Simulation summary

Crystal, Space group, Method, Result
Ba3BiN, Pm-3m, PBE, density 6.12 g/cm³; cohesive energy 3.47 eV/atom; states at Fermi level 0.05 per eV per atom
Li3N, P6/mmm, PBE, hole mass (harmonic mean over directions) 1.327 m_e
davemaoite (calcium metasilicate), "Pm-3m, cubic", DD-r²SCANH, excess of the least direct gap over the band gap by DD-r2SCANH 1.09 eV
ScInN2, P4/mmm, PBE, volume 12 Å³ per atom